First-principles data

## Au5Na3K2H15 (space group C2/m, No. 12)
r²SCAN results
total spin moment per formula unit: 0.00 μB

## Ti2PdFe (space group P4/mmm, No. 123)
r²SCAN results
remark: doubtful: the run may have ended in a false, metastable or unconverged electronic or spin state
net moment per formula unit: 0.06 μB

## GaReSc (space group P4/nmm, No. 129)
GGA-PBE results
net magnetic moment: 0.00 μB per formula unit

## Cu2Co (space group I4/mmm, No. 139)
GGA-PBEsol results
remark: another spin order may be lower
net magnetic moment: 1.68 μB per formula unit

## Pt2Mn (space group Immm, No. 71)
r²SCAN results
remark: not the ground state
total magnetic moment: 4.23 μB/formula unit

## Fe4IrNiGe2 (space group P-4m2)
HSE results
remark: another spin order may be lower
total moment μ_tot: 11.93 μB per formula unit

## Rh5FeCr6 (space group Immm, No. 71)
r²SCAN results
magnetic moment per formula unit: 0.00 μB

## Bi2Ba5O9Cl2 (space group R-3m, No. 166)
r²SCAN results
total spin moment: 0.00 μB per formula unit

## CoSi (space group Pnma)
GGA-PBE results
magnetic moment per formula unit: 0.27 μB

## PtV3S7Te (space group R3m, No. 160)
GGA-PBEsol results
remark: another spin order may be lower
net magnetic moment: 2.39 μB per formula unit

## WNbNaB6 (space group R3m, No. 160)
r²SCAN results
total spin moment per formula unit: 0.00 μB

## ThPtAl (space group P-62m)
r²SCAN results
magnetic moment per formula unit: 0.00 μB

## Pd4Fe3Mn (space group I4/mmm, No. 139)
GGA-PBE results
remark: another spin order may be lower
total spin moment: 13.98 μB per formula unit

## NiFe2 (space group P-3m1, No. 164)
vdW-DF-C09 results
total magnetic moment per formula unit: 5.79 μB

## Pt7Rh5 (space group P-1, No. 2)
r²SCAN results
net moment per formula unit: 6.07 μB

## Ni4Li3O7 (space group R3, No. 146)
r²SCAN results
total magnetic moment per formula unit: 1.00 μB

## Bi8Y7Sr16SiO48 (space group P1, No. 1)
r²SCANh results
remark: the magnetic order is undecided
total spin moment: 1.00 μB per formula unit

## Zn2Au2Pd3Ni (space group Fmmm, No. 69)
GGA-PBEsol results
magnetic moment: 0.46 μB per formula unit

## Ni5CoSi2 (space group P4/mmm, No. 123)
r²SCAN results
total spin moment: 0.00 μB/formula unit

## orthorhombic barium disilicide
r²SCAN results
magnetic moment: 0.00 μB/formula unit

## Fe8B3C (space group P422, No. 89)
r²SCAN results
remark: another spin order may be lower
total spin moment: 18.41 μB per formula unit

## CdMg2S3 (space group Fdd2, No. 43)
r²SCAN results
total magnetic moment: 0.00 μB per formula unit

## Ni2SrH6 (space group P6/mmm, No. 191)
r²SCAN results
total magnetic moment per formula unit: 0.00 μB

## Ti4Al2Fe2Sr7As2O17 (space group I4/mmm, No. 139)
r²SCAN results
total magnetic moment: 0.00 μB/formula unit